Calculated properties

Compound, Space group, Case, Theory, Remark, Result, measured
RuCrCl6, "R3, No. 146", -, r²SCAN+U+rVV10, -, volumetric mass density 3.43 g cm⁻³; energy above the lowest-energy combination of other phases 10 meV atom⁻¹, -
FeMn3Ce2Ge4, "C222, No. 21", -, DFT (PBEsol), -, volumetric mass density 8.018 g cm⁻³; ⟨dNN⟩ 2.519 Å; unit cell dimension a 5.557 Å; lattice parameter b 10.61 Å; unit-cell parameter c 5.557 Å; mean Fe–neighbor distance (4 nearest neighbors) 2.379 Å, -
Hg2PbSeTe2, "P3m1, No. 156", -, DFT (r2SCAN), -, volumetric mass density 7.092 g cm⁻³; ⟨dNN⟩ 2.839 Å; unit cell dimension a 4.552 Å; unit-cell parameter c 12.30 Å; average of the 4 shortest interatomic distances from the Hg site 2.799 Å, -
Zr4BaSi2, "Aea2, No. 41", -, DFT (r2SCAN), -, volumetric mass density 4.99 g cm⁻³; energy above the lowest-energy combination of other phases 82 meV atom⁻¹; cohesive energy Ec 5.50 eV per atom; density of states at the Fermi level 0.58 per eV per atom, -
IrPS, P213, +1.2% uniaxial strain along [001], hybrid DFT (HSE06), -, volumetric mass density 9.379 g cm⁻³; ⟨dNN⟩ 2.224 Å; minimum distance from P to its nearest neighbors 2.166 Å; longest P bond length in the first coordination shell 2.354 Å; average transverse strain -0.167 %, "unstrained IrPS (pyrite type): density 9.4 g/cm³ (298 K, X-ray density)"
FeMn2Nb3Si3, "Amm2, No. 38", -, r²SCAN+rVV10, -, volumetric mass density 6.91 g cm⁻³; energy above the lowest-energy combination of other phases 11 meV atom⁻¹; cohesive energy Ec 5.78 eV per atom; density of states at the Fermi level 0.49 per eV per atom, -
Sn4Li6S5, "C2/m, No. 12", -, r²SCAN+rVV10, -, volumetric mass density 3.21 g cm⁻³; energy above the lowest-energy combination of other phases 69 meV atom⁻¹; cohesive energy Ec 3.58 eV per atom, -
Mg2Cd2KAs3, "R-3m, No. 166", -, DFT (r2SCAN), -, volumetric mass density 4.323 g cm⁻³; ⟨dNN⟩ 2.747 Å; unit cell dimension a 4.450 Å; unit-cell parameter c 36.10 Å; average of the 3 shortest interatomic distances from the Mg site 2.641 Å, -
amorphous Si15Ge12Te38Se35, -, -, r²SCAN+rVV10, a learned potential made the glass, specific mass 4.42 g cm⁻³, -
Sc6S5, "C2/m, No. 12", -, DFT (r2SCAN), -, volumetric mass density 3.48 g cm⁻³; energy above the lowest-energy combination of other phases 4 meV atom⁻¹; cohesive energy Ec 5.47 eV per atom; density of states at the Fermi level 0.44 per eV per atom, -
W4Ti3B8, "P42mc, No. 105", -, DFT (PBEsol), -, volumetric mass density 10.92 g cm⁻³; energy above the lowest-energy combination of other phases 12 meV atom⁻¹; density of states at the Fermi level 0.26 per eV per atom, -
Sc3Ge2SbTe8, C2/m, -, DFT (r2SCAN), -, volumetric mass density 5.58 g cm⁻³; energy above the lowest-energy combination of other phases 79 meV atom⁻¹; cohesive energy Ec 3.63 eV per atom, -